First-principles data

AgTaMoO6 in P-31c by DFT (r2SCAN) => O NQCC (absolute value) 1.58 MHz, highest O NQR frequency 0.466 MHz
orthorhombic Sc4As3Te in Cmmm, #65 by r2SCAN+rVV10 => mass per unit volume 5.15 g/cm3, E_hull (compound itself excluded from the hull) 36 meV/atom, cohesive energy 5.13 eV/atom, density of states at the Fermi level 0.26 per eV per atom